Computed values

* monoclinic MnMg3Te4 [Pm]: r²SCAN+rVV10 G 11 GPa, modulus of elasticity 29 GPa